When Sn(Bi) in tetragonal scheelite VBiO4 [No. 88] is calculated with r2SCAN with HSE06 band edges, the free-to-bound emission linewidth at 300 K (hole capture in charge state -1) is 0.54 eV.

We ran r2SCAN with HSE06 band edges on N(O) in H-type La2Si2O7 (Wyckoff position 2i (0.3, 0.9, 0.98)) and found that its full width at half maximum of the emission band at 300 K for electron capture at charge 0 is 0.80 eV.